Simulation summary

When tetragonal KEuAg2Te4 in No. 99 is calculated with r2SCAN+rVV10, the volume of the unit cell is 230.3 Å³ and the number of atoms in the cell is 8.
When monoclinic La3Ge2Cl in No. 12 is calculated with DFT (r2SCAN), the volume of the unit cell is 717.8 Å³ and the number of atoms in the cell is 24.
When rhombohedral Cd5Se2Te3 in No. 160 is calculated with PET-OMat-S (machine-learned potential), the volume of the unit cell (hexagonal axes) is 1011 Å³ and the number of formula units Z is 3.
When Al5P4Sb in Imm2 is calculated with GFN1-xTB (tight binding), the volume of the unit cell is 439.0 Å³ and the number of formula units Z is 2.
We ran DFT (r2SCAN) on Ca2Pt2SnSi in P21 and found that its volume of the unit cell is 285.6 Å³ and its number of atoms in the cell is 12.
When V2PdNi3 in P4/mmm is calculated with DFT (r2SCAN), the volume of the unit cell (Z = 1) is 72.00 Å³.
We ran PET-OMat-S (machine-learned potential) on tetragonal Ni6CoSi7 in No. 123 and found that its volume of the unit cell is 156.2 Å³ and its number of formula units Z is 1.
We ran DFT-PBEsol on monoclinic Li2AlCoO4 in No. 10 and found that its volume of the unit cell is 63.64 Å³, its number of formula units Z is 1 and its volume per atom is 7.955 Å³.